DFT results

Y2S2Se in Imm2, No. 44 was studied in r2SCAN, where its volume of the conventional unit cell (Z = 2) equals 270.6 Å³ and its volume per atom equals 27.06 Å³.
Al4B3N6P in R3m, No. 160 was studied in PET-OMat-S (machine-learned potential), where its volume of the conventional unit cell (hexagonal axes) equals 400.6 Å³, its number of atoms in the cell equals 42 and its volume per atom equals 9.539 Å³.
Sr4BiTe2Br in I4/mmm, No. 139 was studied in r2SCAN, where its volume of the conventional unit cell (16 atoms) equals 600.6 Å³ and its volume per atom equals 37.54 Å³.
Within LDA, CdGe2I6 in P-3m1 is found to have a volume of the conventional unit cell of 299.4 Å³ and a number of formula units Z of 1.
Within PBEsol, the Hg-Au-Cu compound Hg5AuCu2 in I4/mmm, No. 139 is found to have a volume of the conventional unit cell (16 atoms) of 290.1 Å³ and a volume per atom of 18.13 Å³.
Within PET-OMat-S (machine-learned potential), HfTi2Mo3N6 in P3m1 is found to have a volume of the conventional unit cell of 123.6 Å³, a number of formula units Z of 1 and a volume per atom of 10.30 Å³.
the V-W compound VW in Imma, No. 74 was studied in PET-OMAD-S (machine-learned potential), where its volume of the conventional unit cell (8 atoms) equals 114.4 Å³.
Within r2SCAN, AgSbSiO5 in Pnna, No. 52 is found to have a volume of the conventional unit cell (64 atoms) of 861.4 Å³.